Calculated properties

zirconium digermanide (ZrGe2) (space group Cmcm), (021) surface plane
functional: r²SCAN
adsorption energy of the undissociated H2 molecule with the r²SCAN meta-GGA: -0.11 eV